Calculations on BaCu2Te2 (space group Pnma) with DFT-r2SCAN yield a unit cell volume (20 atoms) of 517.5 Å³.
Calculations on W5Mo2 (space group Fmmm, No. 69) with PET-OMat-S (machine-learned potential) yield a unit cell volume (28 atoms) of 449.8 Å³.
Calculations on Ca4Al6WO16 (space group I-43m, No. 217) with B3LYP yield a unit cell volume of 835.9 Å³ and a number of atoms in the cell of 54.
With r2SCAN+SOC, we obtain for Y4Ir7Ge6 (space group Im-3m) a unit cell volume (Z = 2) of 583.9 Å³ and a volume per atom of 17.17 Å³.